Simulation summary

According to r2SCAN+rVV10, Bi₂IrSe₄Cl in C2/m, #12 has a density of states effective mass of holes of 2.2 m_e, a valence-band effective DOS at 300 K of 8e+19 cm^-3 and a ΔE(VB1–VB2) of 0.27 eV.